DFT results

We ran ωB97X on monoclinic TiZrS6 (Pm, monoclinic) (remark: doubtful: it includes the strain energy of another functional's geometry) and found that its E_mix (ref. ZrS3 and TiS3, both P21/m) is 19.02 meV/atom.